HgIn2Se4 in I-4 | revPBE+D3 | cell volume V: 390.2 Å³ | number of formula units Z: 2
Bi₂S₆Sr₃ in R3̄m, No. 166 | HSE06+D3 | volume of the conventional unit cell (hexagonal axes): 883.6 Å³ | number of formula units Z: 3
MgO₅Sn₂ in Cmcm, No. 63 | SevenNet-l3i5 (machine-learned potential) | volume of the conventional unit cell (32 atoms): 433.1 Å³ | volume per atom: 13.53 Å³
rutile O₂V | PBEsol | cell volume (Z = 2): 57.66 Å³
LaSe₂Sr in P4/mmm, No. 123 | r²SCAN | volume of the conventional unit cell (4 atoms): 117.2 Å³
O₂SSc₂ in P3̄m1, No. 164 | PBEsol | cell volume: 66.11 Å³ | number of atoms in the cell: 5 | volume per atom: 13.22 Å³
Cu₃PS₂Se₂ in Pmn2₁, No. 31 | r²SCAN | conventional cell volume (Z = 2): 299.2 Å³
ordered Al₀.₅Ga₁.₅SSe₂ in P1, No. 1 | PBEsol (remark: doubtful: it relaxed to a cell whose proportions differ from the given one's by over 8%) | volume of the conventional unit cell: 236.5 Å³ | number of atoms in the cell: 10 | volume per atom: 23.65 Å³
AgP₂ScSe₆ in P3̄1c, No. 163 | r2SCAN+D3(BJ)-ATM | volume of the conventional unit cell: 489.0 Å³ | number of formula units Z: 2
AgCu₂Se₂TaTe₂ in Cmm2, No. 35 | r²SCAN | cell volume V (Z = 2): 427.8 Å³
B₁₅Na in Imma, No. 74 | LDA | cell volume V: 486.4 Å³ | number of formula units Z: 4 | volume per atom: 7.600 Å³
Ca5Zn4V6O24 in I4122 | r2SCAN+U | volume of the conventional unit cell (156 atoms): 1914 Å³